Calculated properties

| compound | space group | case | theory | electronic permittivity, as AMSET was given it |
|---|---|---|---|---|
| Bi2SnTe4 | R-3m | - | perturbation theory (r2SCAN) | 29.2 |
| Sn3O4 | P42/mbc, #135 | temperature: 900, bands: hse06, carriers: holes, doping: 19 | perturbation theory (r2SCAN) | 5.1 |